According to DFT-r2SCAN, Y3CN (P3m1) (remark: the magnetic order is undecided) has a magnetic moment of 0.06 μB per atom. At the DFT-r2SCAN level, La2O2(O2) (Immm) (at 300 K) shows a median speed (heat carriers along the worst direction) of 2.2 km/s and a median lifetime (heat carriers along the worst direction) of 17 ps.